DFT results

Crystal  Space group  Method  Unscreened Drude plasma frequency ħω_p [eV]  Smallest principal Drude plasma energy ħω_p [eV]  Energy of the lowest plasmon mode [eV]  −Re(ε)/Im(ε) at a wavelength of 633 nm  Solar absorptance of an opaque sample [%]  VLT (10 nm film) [%]
MgAg4Ga3  C2/m  DFT (r2SCAN)  7.15  6.47  10.02  1.4  18  20